Simulation summary

Formula, Space group, Method, Remark, Formation enthalpy [eV per atom]
ZnCa2O3, No. 11, SevenNet-l3i5 (machine-learned potential), -, -2.37
HfAg2In, P2/m, DFT (PBEsol), -, -0.04
Al2BaB2O7, No. 63, DFT (PBEsol), -, -2.91
AgGaO2 (silver gallate), No. 156, PBEsol+D3, doubtful: it includes the strain energy of another functional's geometry, -1.29